{"formula": "Ca2BiO2(AsO4)", "sg": "Cmc21, no. 36", "case": "(130)-oriented surface, outermost layer CaO, subsurface O, from the bulk band edges", "xc": "HSE", "E_vac − E_VBM [eV]": 6.07}
{"formula": "Na4Tm3ScTe8", "sg": "R-3m, no. 166", "xc": "r2SCAN+rVV10 shifted to the HSE06 gap", "ordinary refractive index at 589 nm": 3.16, "n (E ∥ c, λ = 589 nm)": 2.77}
{"formula": "Hf6Co5Ir", "sg": "Immm, no. 71", "xc": "r²SCAN", "E_f [eV per atom]": -0.53}
{"formula": "TaF4", "sg": "I4/mmm, no. 139", "case": "-2% biaxial strain parallel to (001)", "xc": "r2SCAN+rVV10+SOC", "calculated energy gap [eV]": 0.00}
{"formula": "Y6As5S", "sg": "C2/m, no. 12", "xc": "GGA-PBEsol", "E_f [eV per atom]": -1.72}
{"formula": "ScMgIn", "sg": "P-62m", "xc": "r²SCAN", "interband contribution to ε_2 at 3 eV": 9.5, "interband contribution to ε_2 at 5 eV": 8.6}
{"formula": "KYbSiS4", "sg": "P21, no. 4", "case": "absolute temperature 300 K", "xc": "r²SCAN", "lattice thermal conductivity κ_L [W m-1 K-1]": 1.0, "isotopically pure κ_ph [W m-1 K-1]": 1.0, "lattice thermal conductivity κ_L for 100 nm grains [W m-1 K-1]": 0.79, "lattice contribution to the thermal diffusivity [mm²/s]": 0.70, "C_V/V [MJ/(m³ K)]": 1.49, "C_v-weighted anharmonic phonon linewidth as % of frequency": 3.2}
{"formula": "NiHf2S4", "sg": "Cm, no. 8", "case": "absolute temperature 300 K", "xc": "r²SCAN", "phonon frequency below which 50% of the heat is carried for a grain size of 100 nm [cm-1]": 60, "phonon frequency below which 90% of the heat is carried for a grain size of 100 nm [cm-1]": 111}
{"formula": "BaH2SiP4O14", "sg": "P-1, no. 2", "xc": "r²SCAN", "remark": "without LO-TO splitting", "highest Γ-point phonon frequency [cm-1]": 2732}
{"formula": "InGaP2 (001) covered by Cu", "xc": "r2SCAN with HSE06 band edges", "remark": "this method failed a lab check: a barrier's change between two contacts on one III–V crystal; this method failed a lab check: a barrier's change between two nitrides or other such compounds on Si or Ge", "Φ_Bn [eV]": 0.81, "Φ_Bp [eV]": 0.92}
{"formula": "crystalline HfAlN2/a-HfO2 stack, interfacial oxygen 7 nm⁻²", "xc": "r²SCAN", "remark": "a learned potential made the glass; this method failed its lab check", "effective work function of the metal on the dielectric [eV]": 5.558}
{"formula": "B2 HoRh (111)/α-B6O (0001) interface", "xc": "r2SCAN+rVV10", "d_min (film–substrate) [Å]": 2.17, "interface dipole potential [eV]": -1.00}